Simulation summary

formula; space group; method; remark; total magnetic moment per formula unit [μ_B]
Dion–Jacobson CsBiNb2O7; -; hybrid DFT (HSE06); -; 0.00
Al16 O23; P1, no. 1; DFT (r2SCAN); -; 0.00
LaUTe2; P4/mmm; DFT (r2SCAN); -; 0.00
CrMoN2; P4/mmm; DFT (PBE); "doubtful; another spin order may be lower"; 1.76
Cu1 Ga3 La2; P-6m2, no. 187; DFT (r2SCAN); -; 0.00
Pd3 V1; P6_3/mmc, no. 194; WC; -; 0.00
Ca3 Hg2 Se5; I-4m2, no. 119; r2SCAN+rVV10; -; 0.00
Si3O6I; C2/m; DFT (r2SCAN); -; 0.00
Co1 Rh2 Ti3; P4/mmm, no. 123; DFT (r2SCAN); doubtful; 0.21
Ba1 O3 Ta1; Pm-3m, no. 221; DFT (r2SCAN); -; 0.00
Ag2S (disilver sulfide); Cmcm, no. 63; hybrid DFT (HSE06); -; 0.00
C6H12Cl2MnN4O2; P2_1/c, no. 14; r2SCAN+rVV10; -; 0.00
O16 Pt7 Th1; P-1, no. 2; DFT (r2SCAN); -; 0.00
Sc2Se3 (scandium sesquiselenide); Immm, no. 71; r2SCAN+rVV10; -; 0.00
Li1 Pt2 Zn1; P-6m2, no. 187; DFT (r2SCAN); -; 0.00
Cr4 Ge1 Pt3; P4/mmm, no. 123; DFT (PBE); -; 0.00